With r2SCAN+rVV10, we obtain for Rb2PtI6 (space group Fm-3m) an E_hull of 0.0 meV/atom, a cohesive energy of 2.74 eV/atom, a ρ_calc of 5.36 g/cc and a ΔH_f (incl. SOC) of -0.893 eV/atom. With r²SCAN, we obtain for Li2HfZrRh2Ge2 (space group P-4m2) an E_hull of 0.0 meV/atom, a cohesive energy of 5.02 eV/atom, a ρ_calc of 8.82 g/cc and a ΔH_f (incl. SOC) of -0.792 eV/atom. With r2SCAN+rVV10, we obtain for BaH4P2O4 (space group Ccce, No. 68) an E_hull of 53 meV/atom, a cohesive energy of 4.38 eV/atom and a ρ_calc of 3.07 g/cc. Measurements on BaH4P2O4 (phase not stated) find a density of 2.9 g/cm³ (powder). With r²SCAN, we obtain for InLa9Ge3S21 (space group R3, No. 146) an E_hull of 0.0 meV/atom, a cohesive energy of 5.17 eV/atom and a ρ_calc of 4.55 g/cc. Calculations on PbKRb2F8 (space group P2/m, No. 10) with r²SCAN yield an E_hull of 50 meV/atom, a cohesive energy of 3.45 eV/atom, a ρ_calc of 4.02 g/cc and a ΔH_f (incl. SOC) of -2.414 eV/atom. Calculations on Np3AlRb2O12 (space group C2/m, No. 12) with r2SCAN+U yield an E_hull of 58 meV/atom and a ρ_calc of 6.12 g/cc. Calculations on SnAg2EuS4 (space group I222, No. 23) with r²SCAN yield an E_hull of 42 meV/atom, a cohesive energy of 3.72 eV/atom, a ρ_calc of 5.41 g/cc and a ΔH_f (incl. SOC) of -0.841 eV/atom. Calculations on Ca2SeAt2 (space group R-3m, No. 166) with r2SCAN+rVV10 yield an E_hull of 22 meV/atom, a ρ_calc of 5.46 g/cc and a ΔH_f (incl. SOC) of -1.772 eV/atom.